pyrargyrite Ag3SbS3 (space group R3c), neutral Sb vacancy, 28-atom cell | PBEsol | mean radial displacement of the defect's first coordination shell (positive outward): -0.223 Å | displacement d_max of the most displaced host atom: 0.629 Å
hexagonal close-packed Lu | r2SCAN | room-temperature resistivity: 51.2 uOhm cm [measured: resistivity = 58.2 μΩ cm (hexagonal, 290 to 300 K)]
SbOI (space group Pnma) | a learned potential, which relaxed it where DFT didn't | volume after relaxation with a machine-learning potential only: 28.85 Å³/atom | energy of formation from structural optimisation using only a machine-learning force field: -0.928 eV per atom | energy above hull (E_hull) from relaxation with only a machine learning interatomic potential: 60 meV per atom
Br3LiSr (space group P6_3/mmc, #194) | r2SCAN | electronic contribution to the dielectric constant: 2.83 | minimum optical phonon frequency at q = 0: 23 cm-1 | max. Gamma-point phonon frequency (incl. LO/TO splitting): 281 cm-1 | mean polar phonon frequency: 110 cm-1